Computed values

NbS3 (P21/m) by r2SCAN+rVV10 → C46 0.1 GPa
Fe1 Ga2 S3 Se1 (#1) by r²SCAN → C44 38.7 GPa, C55 38.0 GPa, C66 37.6 GPa, C14 0.4 GPa, C15 -2.4 GPa, C16 1.7 GPa
Cu2 Hg1 S1 Se3 Sn1 (#8) by r²SCAN → C46 -0.2 GPa
Ba2 Ga1 Ge4 Mg3 (#115) by r²SCAN → C11 78.5 GPa, C12 39.4 GPa, C13 28.0 GPa, C33 93.3 GPa, C44 29.2 GPa
ordered BeSnAs₀.₅P₁.₅ (#5) by r²SCAN → C11 144 GPa, C12 50.4 GPa, C13 33.4 GPa, C22 128 GPa, C23 51.6 GPa, C33 144 GPa
Pd1 Sb1 V6 (#200) by r²SCAN → C11 260 GPa, C12 71.1 GPa, C44 62.3 GPa
Ca2 Co1 O6 W1 (#146) by r2SCAN+U → C11 264 GPa, C12 134 GPa, C13 87.2 GPa, C33 143 GPa, C44 58.2 GPa, C14 4.9 GPa
Ag1 Cr1 Ge1 Se3 (#63) by r²SCAN → C11 93.6 GPa, C12 26.6 GPa, C13 29.4 GPa, C22 44.3 GPa, C23 46.5 GPa, C33 154 GPa